Sr2GeSe2S2 in Ama2 / r2SCAN+rVV10 and r2SCAN / strongest Raman line 247 cm-1 / strongest Raman line percent of area 27 / strongest Raman line efficiency 910 ×10⁻⁹ per cm per sr / total Raman efficiency 3400 ×10⁻⁹ per cm per sr / mean electronic permittivity 5.16